Calculated properties

| compound | space group | case | functional | result |
|---|---|---|---|---|
| Ge3 Hf5 | No. 193 | at 4 GPa | MVS | electronic DOS in a window of about ±0.4 eV centered on the Fermi energy 0.423 states/eV per atom |
| Zr2C | P-3m1 | neutral Zr vacancy, 27-atom cell | HISS | electronic DOS in a window of about ±0.4 eV centered on the Fermi energy 0.500 states/eV per atom |
| Zr3Ag | Pm-3n | Pd substituting for Ag, 25% Pd | rev-vdW-DF2 | electronic DOS in a window of about ±0.4 eV centered on the Fermi energy 1.180 states/eV per atom |
| Ge4 Rh1 | No. 152 | point defect Pb(Ge) (site 1 of 3), 1 in 24 | r²SCAN | electronic DOS in a window of about ±0.4 eV centered on the Fermi energy 0.253 states/eV per atom |
| Mg5 Y1 | No. 155 | neutral point defect Mg(Y), 24-atom cell | LAK | electronic DOS in a window of about ±0.4 eV centered on the Fermi energy 0.517 states/eV per atom |
| Sb3Ga3N5As | P3m1 | - | r2SCAN+D3(BJ) | electronic DOS in a window of about ±0.4 eV centered on the Fermi energy 0.211 states/eV per atom |
| C2 Ge2 Si3 | No. 160 | - | GGA-PBEsol | electronic DOS in a window of about ±0.4 eV centered on the Fermi energy 0.178 states/eV per atom; isotropic shear modulus μ (Hill approximation) 38.77 GPa; E_Hill 104.1 GPa; C11 155.7 GPa; C12 42.15 GPa; C13 99.36 GPa |
| Al5 Cu1 Mo1 W1 | No. 123 | - | LAK | electronic DOS in a window of about ±0.4 eV centered on the Fermi energy 0.104 states/eV per atom |